## monoclinic Na$_3$VCl$_6$ (space group P2$_1$/c)
DFT (PBE) results
total magnetic moment: 2.0 μB per formula unit